Q: What does r2SCAN+U give for rhombohedral ordered Hf0.5Ti0.5F3 (space group #166)?
A: The nearest neighbours (Hf–F) is 2.00 Å and the nearest neighbours (Ti–F) is 2.12 Å.

Task: estimate the r²SCAN result for Zr2MnZn6 (space group P-3m1).
Answer: nearest neighbours (Mn–Zn) 2.50 Å and nearest neighbours (Zr–Zn) 2.95 Å

Q: What does r²SCAN give for spinel MnCo2S4?
A: The nearest neighbours (Co–S) is 2.27 Å and the nearest neighbours (Mn–S) is 2.34 Å.

Task: estimate the r²SCAN result for hexagonal NiZrAs (space group #194).
Answer: nearest neighbours (Ni–As) 2.33 Å, nearest neighbours (Zr–Ni) 2.66 Å and nearest neighbours (Zr–As) 2.81 Å